Calculated properties

Br_Se in beta-SnSe was studied in HSE06 (remark: By its imaginary polar vibration the perfect crystal would distort at 0 K, and these numbers are for the undistorted form), where its transition level above valence band (+1/0) equals 0.48 eV and its transition level below conduction band (+1/0) equals 0.00 eV.